tetragonal Ge₂LaMgRh in No. 119
functional: r²SCAN
V_zz(La): 1.85 ×10²¹ V/m²
η_Q(La): 0.00
absolute value of eQV_zz/h at the lanthanum nucleus: 9.21 MHz
position of the highest-frequency peak in the lanthanum NQR spectrum: 1.97 MHz
V_zz(Mg): 0.19 ×10²¹ V/m²
η_Q(Mg): 0.00